r2SCAN+rVV10 gives SnGeTe2 (R3m, rhombohedral) a r2SCAN phonon thermal conductivity in the a direction at 300 K from Boltzmann transport theory of 4.99 W/(m·K), a component of the lattice thermal conductivity tensor along b at 300 K (DFT-r2SCAN, BTE) of 4.99 W/(m·K), a c-axis lattice thermal conductivity at 300 K from the Boltzmann transport equation with r2SCAN of 0.99 W/(m·K), a cutoff MFP giving half of the total lattice thermal conductivity at 300 K by the BTE with the r2SCAN meta-GGA of 50.1 nm, an isotopically pure average lattice thermal conductivity at 300 K (r2SCAN, BTE) of 3.72 W/(m·K) and a Γ_4ph/Γ_total of heat-carrying phonons at 300 K (r2SCAN, BTE) of 7.6 %.